DFT results

* Janus SnSeS: r2SCAN+rVV10 electron density of states mass 1.5 m_e, effective density of conduction states at 300 K 4.5e+19 per cm³, distance to the next conduction band 3.35 eV, hole mass 1.0 m_e, hole density of states mass 5.8 m_e, effective density of valence states at 300 K 3.5e+20 per cm³
* Ga2MnTeSe3 (P1): r2SCAN+rVV10 electron density of states mass 0.99 m_e, effective density of conduction states at 300 K 2.5e+19 per cm³, distance to the next conduction band of its spin 0.04 eV, hole mass 1.3 m_e, hole density of states mass 2.2 m_e, effective density of valence states at 300 K 8.4e+19 per cm³
* olivine-type Mn2SiS4 (Pnma): r²SCAN electron density of states mass 1.0 m_e, effective density of conduction states at 300 K 2.7e+19 per cm³, distance to the next conduction band of its spin 0.21 eV, hole mass 1.1 m_e, hole density of states mass 1.8 m_e, effective density of valence states at 300 K 6e+19 per cm³
* Tl5AuCl4 (I4/m): r2SCAN+rVV10 electron density of states mass 1.2 m_e, effective density of conduction states at 300 K 3.2e+19 per cm³, distance to the next conduction band 0.79 eV, hole mass 0.18 m_e, hole density of states mass 0.92 m_e, effective density of valence states at 300 K 2.2e+19 per cm³
* MnAgHF6 (P1): r2SCAN+U electron density of states mass 1.5 m_e, effective density of conduction states at 300 K 4.7e+19 per cm³, distance to the next conduction band of its spin 2.13 eV, distance to the conduction bottom of the other spin 3.80 eV, hole mass 1.5 m_e, hole density of states mass 2.1 m_e
* C10H24Br3HgN (P-1): r2SCAN+rVV10 electron density of states mass 1.5 m_e, effective density of conduction states at 300 K 4.8e+19 per cm³, distance to the next conduction band 0.28 eV, hole mass 1.9 m_e, hole density of states mass 3.4 m_e, effective density of valence states at 300 K 1.6e+20 per cm³
* VLuO4 (P4/nbm): r²SCAN electron density of states mass 1.7 m_e, effective density of conduction states at 300 K 5.7e+19 per cm³, distance to the next conduction band 0.04 eV, hole mass 3.9 m_e, hole density of states mass 7.7 m_e, effective density of valence states at 300 K 5.4e+20 per cm³
* TiPbO3 (Imma): r²SCAN electron density of states mass 5.6 m_e, effective density of conduction states at 300 K 3.4e+20 per cm³, distance to the next conduction band 0.00 eV, hole mass 0.53 m_e, hole density of states mass 1.2 m_e, effective density of valence states at 300 K 3.3e+19 per cm³
* TlCo2O4 (P2/m): r2SCAN+U electron density of states mass 1.1 m_e, effective density of conduction states at 300 K 2.9e+19 per cm³, distance to the next conduction band of its spin 0.15 eV, hole mass 0.21 m_e, hole density of states mass 0.42 m_e, effective density of valence states at 300 K 6.9e+18 per cm³
* CuGdRaSe3 (Cmcm): r2SCAN+rVV10 electron density of states mass 0.61 m_e, effective density of conduction states at 300 K 1.2e+19 per cm³, distance to the next conduction band of its spin 0.46 eV, hole mass 0.83 m_e, hole density of states mass 0.92 m_e, effective density of valence states at 300 K 2.2e+19 per cm³
* MnHoTeO6 (C2/c): r2SCAN+U electron density of states mass 14 m_e, effective density of conduction states at 300 K 1.4e+21 per cm³, distance to the next conduction band of its spin 0.00 eV, hole mass 16 m_e, hole density of states mass 16 m_e, effective density of valence states at 300 K 1.5e+21 per cm³
* AcOBr (P4/nmm): r²SCAN electron density of states mass 0.53 m_e, effective density of conduction states at 300 K 9.6e+18 per cm³, distance to the next conduction band 0.58 eV, hole mass 1.5 m_e, hole density of states mass 2.9 m_e, effective density of valence states at 300 K 1.2e+20 per cm³
* Mn2BiKCl8 (P-1): r2SCAN+U+rVV10 electron density of states mass 3.9 m_e, effective density of conduction states at 300 K 1.9e+20 per cm³, distance to the next conduction band of its spin 0.11 eV, hole mass 5.1 m_e, hole density of states mass 4.1 m_e, effective density of valence states at 300 K 2.1e+20 per cm³
* C12H16B2CaO6 (P-1): r2SCAN+rVV10 electron density of states mass 4.1 m_e, effective density of conduction states at 300 K 2.1e+20 per cm³, distance to the next conduction band 0.00 eV, hole mass 15 m_e, hole density of states mass 11 m_e, effective density of valence states at 300 K 8.6e+20 per cm³
* Cs3AuSi4 (Pmmn): r²SCAN electron density of states mass 1.2 m_e, effective density of conduction states at 300 K 3.2e+19 per cm³, distance to the next conduction band 0.00 eV, hole mass 0.54 m_e, hole density of states mass 2.4 m_e, effective density of valence states at 300 K 9.4e+19 per cm³
* Sn2SiS4 (P21/m): r2SCAN+rVV10 electron density of states mass 1.1 m_e, effective density of conduction states at 300 K 2.9e+19 per cm³, distance to the next conduction band 0.58 eV, hole mass 0.60 m_e, hole density of states mass 0.94 m_e, effective density of valence states at 300 K 2.3e+19 per cm³
* Zn3La4O9 (Pnma): r²SCAN electron density of states mass 1.2 m_e, effective density of conduction states at 300 K 3.1e+19 per cm³, distance to the next conduction band 0.00 eV, hole mass 0.79 m_e, hole density of states mass 2.1 m_e, effective density of valence states at 300 K 7.7e+19 per cm³
* CuMgTiP3O12 (R3c): r²SCAN electron density of states mass 17 m_e, effective density of conduction states at 300 K 1.7e+21 per cm³, distance to the next conduction band of its spin 0.00 eV, hole mass 2.8 m_e, hole density of states mass 3.2 m_e, effective density of valence states at 300 K 1.4e+20 per cm³
* ThPbTl2S4 (P2/m): r2SCAN+rVV10 electron density of states mass 0.52 m_e, effective density of conduction states at 300 K 9.4e+18 per cm³, distance to the next conduction band 0.02 eV, hole mass 0.38 m_e, hole density of states mass 0.55 m_e, effective density of valence states at 300 K 1e+19 per cm³
* CsMo2O13P3 (P2/c): r2SCAN+U electron density of states mass 15 m_e, effective density of conduction states at 300 K 1.5e+21 per cm³, distance to the next conduction band of its spin 0.00 eV, hole mass 21 m_e, hole density of states mass 12 m_e, effective density of valence states at 300 K 1.1e+21 per cm³
* MnTl2Cl6 (Fm-3m): r2SCAN+U+rVV10 electron density of states mass 1.1 m_e, effective density of conduction states at 300 K 3.1e+19 per cm³, distance to the next conduction band of its spin 0.33 eV, hole mass 1.0 m_e, hole density of states mass 2.2 m_e, effective density of valence states at 300 K 8.1e+19 per cm³
* Sn2Co2VTa (Pm): r²SCAN electron density of states mass 0.72 m_e, effective density of conduction states at 300 K 1.5e+19 per cm³, distance to the next conduction band 0.05 eV, hole mass 1.6 m_e, hole density of states mass 2.8 m_e, effective density of valence states at 300 K 1.2e+20 per cm³
* Ag5YSe4 (Immm): r²SCAN electron density of states mass 0.077 m_e, effective density of conduction states at 300 K 5.3e+17 per cm³, distance to the next conduction band 1.50 eV, hole mass 0.23 m_e, hole density of states mass 0.53 m_e, effective density of valence states at 300 K 9.8e+18 per cm³
* Mn3CdI8 (R-3m): r2SCAN+U+rVV10 electron density of states mass 0.41 m_e, effective density of conduction states at 300 K 6.6e+18 per cm³, distance to the next conduction band of its spin 0.39 eV, hole mass 2.0 m_e, hole density of states mass 5.2 m_e, effective density of valence states at 300 K 3e+20 per cm³
* CoTl2LiF6 (Immm): r2SCAN+U electron density of states mass 16 m_e, effective density of conduction states at 300 K 1.6e+21 per cm³, distance to the next conduction band of its spin 0.16 eV, hole mass 2.1 m_e, hole density of states mass 2.4 m_e, effective density of valence states at 300 K 9.6e+19 per cm³
* Na2CrMoO4 (P2/m): r2SCAN+U electron density of states mass 1.7 m_e, effective density of conduction states at 300 K 5.5e+19 per cm³, distance to the next conduction band of its spin 0.37 eV, hole mass 3.9 m_e, hole density of states mass 15 m_e, effective density of valence states at 300 K 1.4e+21 per cm³
* C15H8O4 (P-1): r2SCAN+rVV10 electron density of states mass 3.0 m_e, effective density of conduction states at 300 K 1.3e+20 per cm³, distance to the next conduction band 0.64 eV, hole mass 9.3 m_e, hole density of states mass 5.9 m_e, effective density of valence states at 300 K 3.6e+20 per cm³
* Sn2Tm2O7 (Fd-3m): r²SCAN electron density of states mass 0.35 m_e, effective density of conduction states at 300 K 5.2e+18 per cm³, distance to the next conduction band 1.84 eV, hole mass 1.8 m_e, hole density of states mass 4.5 m_e, effective density of valence states at 300 K 2.4e+20 per cm³
* NiKP3O9 (R3): r2SCAN+U electron density of states mass 17 m_e, effective density of conduction states at 300 K 1.7e+21 per cm³, distance to the next conduction band of its spin 0.00 eV, distance to the conduction bottom of the other spin 0.68 eV, hole mass 11 m_e, hole density of states mass 14 m_e
* C10H5ClO3 (P-1): r2SCAN+rVV10 electron density of states mass 5.5 m_e, effective density of conduction states at 300 K 3.2e+20 per cm³, distance to the next conduction band 0.05 eV, hole mass 8.1 m_e, hole density of states mass 13 m_e, effective density of valence states at 300 K 1.2e+21 per cm³
* Rb2NiBr2Cl2 (Cmmm): r2SCAN+U+rVV10 electron density of states mass 27 m_e, effective density of conduction states at 300 K 3.5e+21 per cm³, distance to the next conduction band of its spin 0.53 eV, hole mass 3.4 m_e, hole density of states mass 7.0 m_e, effective density of valence states at 300 K 4.6e+20 per cm³
* Zn2SiTe4 (I-42m): r2SCAN+rVV10 electron density of states mass 0.57 m_e, effective density of conduction states at 300 K 1.1e+19 per cm³, distance to the next conduction band 0.65 eV, hole mass 0.67 m_e, hole density of states mass 3.8 m_e, effective density of valence states at 300 K 1.9e+20 per cm³